Calculated properties

LaMgSb2 (space group P4/nmm) | r2SCAN+rVV10 | volume-normalized absorption cross section of a small nanosphere in water (400–700 nm): 11 μm²/μm³ | volume-normalized absorption cross section of a small nanosphere in water (700–1350 nm): 7.8 μm²/μm³
cubic perovskite SrTaO3 (space group Pm-3m) | DFT (r2SCAN) | volume-normalized absorption cross section of a small nanosphere in water (400–700 nm): 35 μm²/μm³ | volume-normalized absorption cross section of a small nanosphere in water (700–1350 nm): 34 μm²/μm³